| Crystal | Space group | Functional | Result |
|---|---|---|---|
| SrOsIrSi2 | I-4m2 | DFT (r2SCAN) | total magnetic moment per formula unit 0.00 μB |
| monoclinic TiP<sub>3</sub>N<sub>6</sub> | P2<sub>1</sub>, monoclinic | r²SCAN+rVV10 | net moment 0.00 μB per formula unit |